First-principles data

We ran PBEsol+DMFT on TaPd₅Zn₄ (space group No. 123) and found that its electronic specific heat coefficient is 7.29 mJ/(mol K²).
We ran PBEsol+DMFT on Ni₂BiSb (space group No. 38) and found that its electronic specific heat coefficient is 6.676 mJ/(mol K²).
We ran PBEsol+DMFT on Ti₂W₂C₃ (space group No. 12) and found that its electronic specific heat coefficient is 5.565 mJ/(mol K²).
When unstrained Ti2AlC (MAX phase, P63/mmc) is measured, the Sommerfeld coefficient is 4.6 mJ/(mol K²) (low-temperature heat capacity). We ran PBEsol+DMFT on Ti₂AlC MAX phase (biaxially strained by +4.5% in the (10-10) plane, cell otherwise fixed) and found that its electronic specific heat coefficient is 3.468 mJ/(mol K²).
When Cr₃Si (space group No. 225) (-1.6% uniaxial strain parallel to [001]) is calculated with PBEsol+DMFT, the electronic specific heat coefficient is 16.048 mJ/(mol K²).
We ran PBEsol+DMFT on ZrCo₂As₂ (space group No. 139) (same cell size and shape as ZrCo₂P₂) and found that its electronic specific heat coefficient is 20.615 mJ/(mol K²).
When FeSn₄ (space group No. 124) is calculated with PBEsol+DMFT, the electronic specific heat coefficient is 6.700 mJ/(mol K²).
When ZrTiSe₂Te₂ (space group No. 156) is calculated with PBEsol+DMFT, the electronic specific heat coefficient is 4.650 mJ/(mol K²).